Simulation summary

| Formula | Symmetry | Theory | Result |
|---|---|---|---|
| Pb2Si | #44 | PET-OMAD-S (machine-learned potential) | volume of the unit cell 397.8 Å³; number of formula units Z 4 |
| Sr2CuSn3 | #8 | MACE-MPA-0 (machine-learned potential) | volume of the unit cell (12 atoms) 335.5 Å³ |
| YPd2Ge2 | I4/mmm | PBEsol | volume of the unit cell (Z = 2) 178.1 Å³ |
| TaCo2Al | Fm-3m | PBEsol | volume of the unit cell (16 atoms) 204.2 Å³ |
| Zn4GeSiO8 | F-43m | r²SCAN | volume of the unit cell 558.9 Å³; number of formula units Z 4 |
| La2YScO6 | #187 | HSE06 | volume of the unit cell (10 atoms) 195.1 Å³; volume per atom 19.51 Å³ |
| Na2CuP | Cmcm | PET-MAD-S 1.6 (machine-learned potential) | volume of the unit cell (16 atoms) 308.8 Å³ |
| PbMn4Se2Te3 | #119 | PET-OMat-S (machine-learned potential) | volume of the unit cell (Z = 2) 639.7 Å³ |